Calculated properties

According to LDA, AgInSe2 (C2/m) has a cell volume V of 169.7 Å³ and a number of formula units Z of 2.
At the PBEsol level, SnSiGe<sub>2</sub> (P3m1, No. 156) shows a unit cell volume (12 atoms) of 297.5 Å³ and a volume per atom of 24.79 Å³.
According to PET-OMat-S (machine-learned potential), Ba<sub>2</sub>NaKBr<sub>6</sub> (R3, No. 146) has a cell volume (hexagonal axes) of 1238 Å³ and a number of atoms in the cell of 30.
According to r2SCAN+rVV10, ZrAg2In4 (P4/mmm) has a cell volume of 151.5 Å³ and a number of formula units Z of 1.
At the PET-MAD-S 1.6 (machine-learned potential) level, RuAs<sub>4</sub> (P2<sub>1</sub>/c, No. 14) shows a unit cell volume (10 atoms) of 189.2 Å³ and a volume per atom of 18.92 Å³.
At the PET-OMAD-S (machine-learned potential) level, sodium disulfide (NaS) (F-43m, No. 216) shows a cell volume V (8 atoms) of 242.5 Å³.
At the r2SCAN level, NdRh2P (Cmcm) shows a unit cell volume (Z = 4) of 284.3 Å³ and a volume per atom of 17.77 Å³.
At the PBEsol level, Ga3AlP4 (R3m) shows a unit cell volume (hexagonal axes) of 484.9 Å³ and a number of formula units Z of 3.